Calculated properties

With r2SCAN+rVV10, we obtain for rhombohedral indium oxide fluoride in R-3m, rhombohedral a formation energy of -2.2 eV atom⁻¹.
Calculations on tetragonal LiAlSnSe<sub>4</sub> in I-4, tetragonal with r2SCAN+rVV10 yield a formation energy of -0.9 eV atom⁻¹.
With r2SCAN+rVV10, we obtain for 2H-AuAlO2 in P63/mmc a formation energy of -2.1 eV atom⁻¹.
Calculations on β-bismuth(I) iodide with rev-vdW-DF2 yield a formation energy of -0.3 eV atom⁻¹. Experimentally, BiI (C2/m) has a formation enthalpy of -13.33 kcal/mol (298 K).
With r2SCAN+rVV10, we obtain for tetragonal molybdenum monoarsenide in I4<sub>1</sub>md, tetragonal a formation energy of -0.3 eV atom⁻¹.
With r2SCAN+rVV10, we obtain for NaAlSe2 in I-42d a formation energy of -1.2 eV atom⁻¹.
Calculations on monoclinic Bi(TeO<sub>3</sub>)F in P2<sub>1</sub>/m, monoclinic with DFT-r2SCAN yield a formation energy of -1.5 eV atom⁻¹.
With DFT-r2SCAN, we obtain for monoclinic mercury(I) tungstate in C2/c, monoclinic a formation energy of -1.4 eV atom⁻¹. In the lab, Hg2WO4 (phase not stated) shows a formation enthalpy of -1.42 eV/atom (298 K).
Calculations on Bi2MgO6 in P42/mnm with DFT-r2SCAN yield a formation energy of -1.4 eV atom⁻¹.
With r2SCAN+rVV10, we obtain for trigonal TiGe<sub>2</sub>O<sub>6</sub> in P-31m, trigonal (spin-unpolarized) a formation energy of -2.3 eV atom⁻¹.
Calculations on Sn3SiC4 in P-43m with DFT-PBEsol yield a formation energy of 0.6 eV atom⁻¹.
With r2SCAN+rVV10, we obtain for monoclinic SrBiI in P2<sub>1</sub>/m, monoclinic a formation energy of -1.4 eV atom⁻¹.
Calculations on Ba2MnSiO6 in Pmc21 with r2SCAN+U yield a formation energy of -2.9 eV atom⁻¹.
With DFT-r2SCAN, we obtain for triclinic CsSbAsF<sub>7</sub> in P1, triclinic a formation energy of -2.5 eV atom⁻¹.
Calculations on cubic MoRu<sub>2</sub>Be<sub>20</sub> in Fd-3m, cubic with DFT-r2SCAN yield a formation energy of -0.1 eV atom⁻¹.
Calculations on rhombohedral BaSi<sub>2</sub>S<sub>5</sub> in R-3c, rhombohedral with DFT-r2SCAN yield a formation energy of -1.3 eV atom⁻¹.